monoclinic hafnium dioxide, Ba–Ba defect pair ($\mathrm{Ba_{Hf}}$–$\mathrm{Ba_{Hf}}$) by HSE06 hybrid DFT (remark: Ba_Hf–Ba_Hf(-2) has rearranged away from the named sites) => net spin moment at charge -2 0 μ_B